- ScMnZnS4 (space group No. 74), at 300 K: r²SCAN median phonon mean free path for heat conduction 60 nm, v_median of heat-carrying phonons 3.1 km s⁻¹, median relaxation time of heat-carrying phonons 21 ps
- beta-zirconium monosilicide, at 300 K: r²SCAN median phonon mean free path for heat conduction 130 nm, v_median of heat-carrying phonons 3.9 km s⁻¹, median relaxation time of heat-carrying phonons 25 ps
- Mg4CaS5 (space group No. 12), at 300 K: r²SCAN median phonon mean free path for heat conduction 14 nm, v_median of heat-carrying phonons 3.6 km s⁻¹, median relaxation time of heat-carrying phonons 3.9 ps
- VMgSrF6 (space group No. 163), at 300 K: r²SCAN+U median phonon mean free path for heat conduction 25 nm, v_median of heat-carrying phonons 2.7 km s⁻¹, median relaxation time of heat-carrying phonons 8.5 ps
- InMgF5 (space group No. 15), at 300 K: r²SCAN median phonon mean free path for heat conduction 8.2 nm, v_median of heat-carrying phonons 2.8 km s⁻¹, median relaxation time of heat-carrying phonons 2.6 ps
- BiSbTe3 (space group No. 160), at 600 K: r²SCAN+rVV10 median phonon mean free path for heat conduction 10 nm, v_median of heat-carrying phonons 1.3 km s⁻¹, median relaxation time of heat-carrying phonons 8.1 ps
- monoclinic copper oxyselenite, at 600 K: r²SCAN median phonon mean free path for heat conduction 17 nm, v_median of heat-carrying phonons 2.2 km s⁻¹, median relaxation time of heat-carrying phonons 7.0 ps
- Ga2TeSe2 (space group No. 9), at 600 K: r²SCAN+rVV10 median phonon mean free path for heat conduction 30 nm, v_median of heat-carrying phonons 1.7 km s⁻¹, median relaxation time of heat-carrying phonons 16 ps
- FeYSr2O5 (space group No. 36), at 300 K: r²SCAN+U median phonon mean free path for heat conduction 18 nm, v_median of heat-carrying phonons 2.6 km s⁻¹, median relaxation time of heat-carrying phonons 6.5 ps
- barium zincate (space group No. 63), at 600 K: r²SCAN median phonon mean free path for heat conduction 12 nm, v_median of heat-carrying phonons 2.5 km s⁻¹, median relaxation time of heat-carrying phonons 4.8 ps
- InCa3N3 (space group No. 63), at 300 K: r²SCAN median phonon mean free path for heat conduction 50 nm, v_median of heat-carrying phonons 3.3 km s⁻¹, median relaxation time of heat-carrying phonons 12 ps
- molybdenum trioxide (space group No. 176), at 300 K: r²SCAN median phonon mean free path for heat conduction 23 nm, v_median of heat-carrying phonons 2.7 km s⁻¹, median relaxation time of heat-carrying phonons 8.1 ps
- Ca2SrBaSb2O (space group No. 107), at 300 K: r²SCAN+rVV10 median phonon mean free path for heat conduction 35 nm, v_median of heat-carrying phonons 2.4 km s⁻¹, median relaxation time of heat-carrying phonons 15 ps
- TiAgTeO6 (space group No. 15), at 300 K: r²SCAN median phonon mean free path for heat conduction 40 nm, v_median of heat-carrying phonons 2.5 km s⁻¹, median relaxation time of heat-carrying phonons 15 ps
- β-rhenium tetrachloride (space group No. 13), at 300 K: r²SCAN+rVV10 median phonon mean free path for heat conduction 16 nm, v_median of heat-carrying phonons 1.5 km s⁻¹, median relaxation time of heat-carrying phonons 10 ps
- MnOSe (space group No. 62), at 300 K: r²SCAN+rVV10 median phonon mean free path for heat conduction 120 nm, v_median of heat-carrying phonons 3.1 km s⁻¹, median relaxation time of heat-carrying phonons 31 ps